We ran mBJ on InYAl2N4 (I-4) and found that its CBM effective mass is 0.32 m0.
We ran r²SCAN on Cs2HgO2 (I4/mmm) and found that its CBM effective mass is 0.99 m0.
We ran GGA-PBEsol on fluorite CdF2 (+1.6% (001) biaxial strain) and found that its CBM effective mass is 0.37 m0. In experiments on unstrained CdF2 (Fm-3m), the electron mass is 0.4 m_e.
We ran r2SCAN+D4 on CdCl2-type CdBr2 (R-3m) and found that its CBM effective mass is 0.31 m0.
We ran GGA-PBE on wurtzite ZnO (P63mc) (-2.25% biaxial strain in the (0001) plane) and found that its CBM effective mass is 0.14 m0. In experiments on unstrained ZnO (wurtzite, P63mc), the electron mass is 0.24 m_e.
We ran GGA-PBE on Tl2BrI (P4/mmm) (remark: doubtful) and found that its CBM effective mass is 0.21 m0.
We ran r²SCAN on B2NP (P3m1) and found that its CBM effective mass is 0.41 m0.
When SrLiAs (Pnma) is calculated with r²SCAN, the CBM effective mass is 0.50 m0.
We ran vdW-DF-cx on AlScN2 (C2/m) (-0.8% (010) biaxial strain) and found that its CBM effective mass is 0.34 m0.
We ran rSCAN on rock-salt RbF (Fm-3m) (under an applied pressure of 2 GPa) and found that its CBM effective mass is 0.46 m0.
When MoBeO4 (F-43m) is calculated with DFT-LDA, the CBM effective mass is 3.47 m0.
When Mg2SiGeO6 (R3) is calculated with DFT-LDA, the CBM effective mass is 0.44 m0.